Calculated properties

## orthorhombic Zn4Si2O7(OH)2·H2O (Imm2)
HSE results
clamped-ion dielectric permittivity ε(∞): 2.56
optical refractive index: 1.60
birefringence δ: 0.027
below-bandgap Fresnel reflectance: 0.053
clamped-ion polarisability: 18.7 Å³ per formula unit
measured: refractive index = 1.62 (hemimorphite, at 589 nm, single value), size of the birefringence = 0.022 (hemimorphite, at 589 nm)

## orthorhombic BaBAsS4 (Pnma)
r2SCAN and r2SCAN+rVV10 results
clamped-ion dielectric permittivity ε(∞): 5.04
lattice contribution to the permittivity ε_latt: 5.72
optical refractive index: 2.25
birefringence δ: 0.499
below-bandgap Fresnel reflectance: 0.147
clamped-ion polarisability: 23.6 Å³ per formula unit

## hatchite (TlAgPbAs2S5)
r2SCANh results
clamped-ion dielectric permittivity ε(∞): 7.22
min. optical phonon freq. (Γ point): 20 1/cm
highest Γ-point phonon frequency including LO–TO splitting: 387 1/cm

## hexagonal Nd3CuGeS7 (P63)
r²SCAN results
clamped-ion dielectric permittivity ε(∞): 7.01
lattice contribution to the permittivity ε_latt: 7.95
optical refractive index: 2.65
birefringence δ: 0.064
below-bandgap Fresnel reflectance: 0.204
clamped-ion polarisability: 41.9 Å³ per formula unit

## Ba2La4CuPtO10 (Cmmm)
r2SCAN and HSE06 results
clamped-ion dielectric permittivity ε(∞): 4.65
lattice contribution to the permittivity ε_latt: 23.0
optical refractive index: 2.16
birefringence δ: 0.055
below-bandgap Fresnel reflectance: 0.134
clamped-ion polarisability: 36.6 Å³ per formula unit

## triclinic Ca2La2MgTi3O12 (P1)
HSE results
clamped-ion dielectric permittivity ε(∞): 4.62
min. optical phonon freq. (Γ point): 82 1/cm
highest Γ-point phonon frequency including LO–TO splitting: 793 1/cm

## rhombohedral Sr6YCr(BO3)6 (R-3)
HSE results
clamped-ion dielectric permittivity ε(∞): 3.03
optical refractive index: 1.74
birefringence δ: 0.032
below-bandgap Fresnel reflectance: 0.073
clamped-ion polarisability: 37.8 Å³ per formula unit

## monoclinic Ba2LaTaO6 (C2/m)
HSE results
clamped-ion dielectric permittivity ε(∞): 4.08
min. optical phonon freq. (Γ point): 60 1/cm
highest Γ-point phonon frequency including LO–TO splitting: 793 1/cm

## trigonal AgCoRhF6 (P312)
HSE results
clamped-ion dielectric permittivity ε(∞): 2.66
optical refractive index: 1.63
birefringence δ: 0.080
below-bandgap Fresnel reflectance: 0.058
clamped-ion polarisability: 10.8 Å³ per formula unit

## Cu2UO2(PO4)2 (C2/m)
HSE results
clamped-ion dielectric permittivity ε(∞): 3.14
optical refractive index: 1.77
birefringence δ: 0.099
below-bandgap Fresnel reflectance: 0.078
clamped-ion polarisability: 19.5 Å³ per formula unit

## triclinic La2CrO2Se2 (P-1)
HSE results
clamped-ion dielectric permittivity ε(∞): 6.26
optical refractive index: 2.50
birefringence δ: 0.227
below-bandgap Fresnel reflectance: 0.184
clamped-ion polarisability: 21.5 Å³ per formula unit

## monoclinic FeC6O2N6H8 (C2/m)
HSE results
clamped-ion dielectric permittivity ε(∞): 2.65
optical refractive index: 1.63
birefringence δ: 0.358
below-bandgap Fresnel reflectance: 0.057
clamped-ion polarisability: 20.5 Å³ per formula unit

## AgMg2AlTe4 (I-42m)
HSE results
clamped-ion dielectric permittivity ε(∞): 5.91
optical refractive index: 2.43
birefringence δ: 0.040
below-bandgap Fresnel reflectance: 0.174
clamped-ion polarisability: 37.7 Å³ per formula unit

## triclinic CuV2O6 (P-1)
PBEsol+U results
clamped-ion dielectric permittivity ε(∞): 5.21
lattice contribution to the permittivity ε_latt: 7.03
optical refractive index: 2.28
birefringence δ: 0.221
below-bandgap Fresnel reflectance: 0.153
clamped-ion polarisability: 15.8 Å³ per formula unit

## scheelite-type PbWO4 (I41/a)
B3LYP results
clamped-ion dielectric permittivity ε(∞): 4.16
measured: electronic permittivity = 4.3 (single crystal, in the basal plane, 293 K, infrared reflectivity oscillator fit)

## orthorhombic Al5Sb3Te3 (Pmm2)
r²SCAN results
clamped-ion dielectric permittivity ε(∞): 8.43
min. optical phonon freq. (Γ point): 37 1/cm
highest Γ-point phonon frequency including LO–TO splitting: 363 1/cm
average frequency ω_avg of the polar lattice vibrations: 116 1/cm

## trigonal Ba3Al2HfO8 (P-3m1)
r²SCAN results
remark: has imaginary modes
clamped-ion dielectric permittivity ε(∞): 3.63
optical refractive index: 1.90
birefringence δ: 0.039
below-bandgap Fresnel reflectance: 0.097
clamped-ion polarisability: 23.6 Å³ per formula unit
wavenumber of the highest-lying longitudinal polar phonon: 936 1/cm

## ramanite-(Rb) (RbB5O6(OH)4·2H2O)
HSE results
clamped-ion dielectric permittivity ε(∞): 2.10
optical refractive index: 1.45
birefringence δ: 0.058
below-bandgap Fresnel reflectance: 0.034
clamped-ion polarisability: 17.8 Å³ per formula unit

## monoclinic Li2B2O4(OH)4 (P21/c)
r2SCAN and r2SCAN+rVV10 results
clamped-ion dielectric permittivity ε(∞): 2.38
lattice contribution to the permittivity ε_latt: 2.05
optical refractive index: 1.54
birefringence δ: 0.105
below-bandgap Fresnel reflectance: 0.045
clamped-ion polarisability: 10.0 Å³ per formula unit

## Hf3ZrO8 (P1)
r²SCAN results
clamped-ion dielectric permittivity ε(∞): 4.79
lattice contribution to the permittivity ε_latt: 17.8
optical refractive index: 2.19
birefringence δ: 0.056
below-bandgap Fresnel reflectance: 0.139
clamped-ion polarisability: 17.9 Å³ per formula unit

## rhombohedral Rh2O3 (R-3c)
HSE results
clamped-ion dielectric permittivity ε(∞): 8.85
optical refractive index: 2.97
birefringence δ: 0.138
below-bandgap Fresnel reflectance: 0.247
clamped-ion polarisability: 9.14 Å³ per formula unit

## monoclinic La2YInO6 (P21/c)
r²SCAN results
clamped-ion dielectric permittivity ε(∞): 4.34
lattice contribution to the permittivity ε_latt: 24.0
optical refractive index: 2.08
birefringence δ: 0.052
below-bandgap Fresnel reflectance: 0.123
clamped-ion polarisability: 18.4 Å³ per formula unit

## rhombohedral TiV2MoO6 (R3)
r2SCAN+U and HSE06 results
clamped-ion dielectric permittivity ε(∞): 7.72
lattice contribution to the permittivity ε_latt: 13.2
optical refractive index: 2.78
birefringence δ: 0.044
below-bandgap Fresnel reflectance: 0.221
clamped-ion polarisability: 17.7 Å³ per formula unit

## monoclinic SiO2 (P21/c)
HSE results
clamped-ion dielectric permittivity ε(∞): 2.17
optical refractive index: 1.47
birefringence δ: 0.004
below-bandgap Fresnel reflectance: 0.037
clamped-ion polarisability: 2.87 Å³ per formula unit
measured: SiO2 (amorphous): electronic permittivity = 2.15 (high-frequency dielectric constant), refractive index = 1.458 (visible); SiO2 (phase not stated): size of the birefringence = 0.009

## Ga2Si2O7 (C2/m)
HSE results
clamped-ion dielectric permittivity ε(∞): 3.12
optical refractive index: 1.77
birefringence δ: 0.061
below-bandgap Fresnel reflectance: 0.077
clamped-ion polarisability: 11.3 Å³ per formula unit

## cubic Hg3Se2Cl2 (I213)
HSE results
clamped-ion dielectric permittivity ε(∞): 5.25
optical refractive index: 2.29
birefringence δ: 0.000
below-bandgap Fresnel reflectance: 0.154
clamped-ion polarisability: 26.0 Å³ per formula unit

## trigonal Zn3SnS2F6 (P-3m1)
r²SCAN results
remark: has imaginary modes
clamped-ion dielectric permittivity ε(∞): 3.29
optical refractive index: 1.81
birefringence δ: 0.117
below-bandgap Fresnel reflectance: 0.084
clamped-ion polarisability: 18.7 Å³ per formula unit
wavenumber of the highest-lying longitudinal polar phonon: 547 1/cm

## rocksalt RbF (Fm-3m), at the r2SCAN geometry
r2SCAN with independent particles and G0W0's gap results
clamped-ion dielectric permittivity ε(∞): 1.93
measured: electronic permittivity = 1.9 (table mostly at 300 K)

## orthorhombic MgMnSiO4 (Pnma)
r2SCAN+U and HSE06 results
clamped-ion dielectric permittivity ε(∞): 2.95
lattice contribution to the permittivity ε_latt: 5.17
optical refractive index: 1.72
birefringence δ: 0.006
below-bandgap Fresnel reflectance: 0.070
clamped-ion polarisability: 7.28 Å³ per formula unit

## trigonal BiMnSbO6 (P-31c)
HSE results
clamped-ion dielectric permittivity ε(∞): 5.57
optical refractive index: 2.36
birefringence δ: 0.087
below-bandgap Fresnel reflectance: 0.164
clamped-ion polarisability: 16.4 Å³ per formula unit

## monoclinic GaVO4 (P21/c)
r²SCAN results
clamped-ion dielectric permittivity ε(∞): 3.27
min. optical phonon freq. (Γ point): 63 1/cm
highest Γ-point phonon frequency including LO–TO splitting: 1058 1/cm

## Mg3Ga2S6 (R3)
r²SCAN results
clamped-ion dielectric permittivity ε(∞): 4.38
lattice contribution to the permittivity ε_latt: 3.11
optical refractive index: 2.09
birefringence δ: 0.016
below-bandgap Fresnel reflectance: 0.125
clamped-ion polarisability: 32.1 Å³ per formula unit